Crystal & Symmetry & Theory & Bandgap (r2SCAN, SOC not included) [eV] \\
\hline
Mo$_{2}$Zn$_{3}$O$_{9}$ & P2$_{1}$/m & DFT-r2SCAN & 3.26 \\